DFT results

Ca2RuNiGe2 (P-4m2) by PET-OMat-S (machine-learned potential) => cell volume 119.8 Å³, number of atoms in the cell 6, volume per atom 19.97 Å³
Ti3Nb3Ta2C6 (Pm) by PET-OMAD-S (machine-learned potential) => cell volume 166.4 Å³, number of atoms in the cell 14, volume per atom 11.88 Å³
Sn2Cu (P-3m1) by SevenNet-l3i5 (machine-learned potential) (remark: doubtful: it relaxed to a cell whose proportions differ from the given one's by over 8%) => cell volume (3 atoms) 68.42 Å³
TiSnSi8C10 (Pm) by MACE-MPA-0+D3(BJ) (machine-learned potential) => cell volume 221.4 Å³, number of atoms in the cell 20, volume per atom 11.07 Å³
Zr3MoRu2Si3 (Amm2) by GGA-PBEsol => cell volume (18 atoms) 284.1 Å³
CsPbCO3F (P-6m2) by HSE => cell volume (7 atoms) 128.3 Å³
MgTiN2 (Pnma) by PET-OMat-S+D3(BJ) (machine-learned potential) => cell volume (16 atoms) 181.5 Å³, volume per atom 11.34 Å³
Sr2RuSnO6 (C2/m) by SevenNet-l3i5 (machine-learned potential) => cell volume 265.4 Å³, number of formula units Z 2
Cd2ZnS2Se (Imm2) by PET-OMat-S+D3(BJ) (machine-learned potential) => cell volume 290.9 Å³, number of formula units Z 2
MnRu3 (R-3m) by PET-OMat-S (machine-learned potential) (remark: not the ground state) => cell volume (hexagonal axes) 168.4 Å³, number of formula units Z 3, volume per atom 14.03 Å³
Y2Sc2Sn2N (I4/mmm) by LDA => cell volume (Z = 2) 292.2 Å³
Na3LaH2O2 (Pmma) by r²SCAN => cell volume 240.2 Å³, number of atoms in the cell 16
Mg3YLu2Ir2Au (Amm2) by GGA-PBEsol => cell volume 360.5 Å³, number of atoms in the cell 18, volume per atom 20.03 Å³
cubic argentous oxide (Pn-3m) by GGA-PBEsol => cell volume 105.8 Å³, number of atoms in the cell 6
FeSO4 (Pnma) by r²SCAN+U => cell volume (24 atoms) 286.1 Å³
Ir2AsPO8 (Imm2) by r²SCAN => cell volume 235.7 Å³, number of atoms in the cell 24